Calculations on Zr4YO9 [P1] with DFT-r2SCAN yield a magnetic moment of 1.00 μB/formula unit.
With DFT-r2SCAN, we obtain for GaCo6Mn5 [P-3m1] a magnetic moment of 0.00 μB/formula unit.
With DFT-r2SCAN, we obtain for MgIn2O4 (magnesium indium oxide) [R3m] a magnetic moment of 0.00 μB/formula unit.
Calculations on MoNiIrSi2 [P-1] with DFT-r2SCAN yield a magnetic moment of 0.00 μB/formula unit.
With DFT-r2SCAN, we obtain for PaCd3Na4O8 [R-3m] a magnetic moment of 1.00 μB/formula unit.
Calculations on Cu3InAlO6 [R3m] with RPBE (remark: another spin order may be lower) yield a magnetic moment of 2.47 μB/formula unit.
With DFT-r2SCAN, we obtain for Ga3Co4Ta [P4/mmm] a magnetic moment of 0.00 μB/formula unit.
Calculations on WVAlO6 [Cmmm] with r²SCAN+U yield a magnetic moment of 0.00 μB/formula unit.
With DFT-PBE, we obtain for Pt3Si [Pm-3m] a magnetic moment of 0.00 μB/formula unit.
With DFT-r2SCAN, we obtain for Ga2Dy2As [P63/mmc] (remark: 4f moments left out) a magnetic moment of 0.00 μB/formula unit.
Calculations on As2SeS2 [R-3m] with r²SCAN+D4 yield a magnetic moment of 0.00 μB/formula unit.
With r²SCAN+rVV10, we obtain for Pu2CeCs2Se6 [C2/m] a magnetic moment of 10.00 μB/formula unit.
Calculations on SnGeI4 [P2/m] with DFT-r2SCAN yield a magnetic moment of 0.00 μB/formula unit.
With DFT-r2SCAN, we obtain for ZrCo2O4 [P41] a magnetic moment of 0.00 μB/formula unit.
With DFT-HSE06, we obtain for FeIr2Rh [Pmm2] (remark: not the ground state) a magnetic moment of 3.71 μB/formula unit.
With DFT-r2SCAN, we obtain for Ta3Bi2S6 [P63/mcm] a magnetic moment of 0.00 μB/formula unit.